First-principles data

Y-Ru-Pd compound Y2RuPd (P4/mmm, tetragonal) by DFT-r2SCAN -> imaginary dielectric function ε2 (interband only) at 0.5 eV 65, imaginary dielectric function ε2 (interband only) at 0.75 eV 54, imaginary dielectric function ε2 (interband only) at 1 eV 48, imaginary dielectric function ε2 (interband only) at 1.25 eV 30, imaginary dielectric function ε2 (interband only) at 1.5 eV 19, imaginary dielectric function ε2 (interband only) at 2 eV 15